DFT results

formula & symmetry & system & theory & result \\
\hline
Zr$_{6}$FeS$_{2}$ & Pnnm, #58 & - & r²SCAN & magnetization M 0.00 Bohr magnetons per atom \\
Sc$_{6}$Au$_{5}$In & Immm, #71 & - & r²SCAN & L* value 67; CIELAB a* 7; b* value 0.00; chroma (C*$_{ab}$) 7 \\
Ba$_{2}$CrTaO$_{6}$ & Fm$\bar{3}$m, #225 & - & r²SCAN+U & elastic shear modulus 113 GPa; tensile modulus 278 GPa; negative ratio of transverse to axial strain 0.23; calculated density 7.65 g/cm³; incompressibility K 173 GPa; universal elastic anisotropy index 0.01 \\
Hf$_{2}$SnSSe$_{5}$ & P3m1, #156 & (0001) biaxial strain, ε = -2% & r²SCAN+rVV10 & m$_{h}$* (harmonic average over directions) 0.278 mₑ \\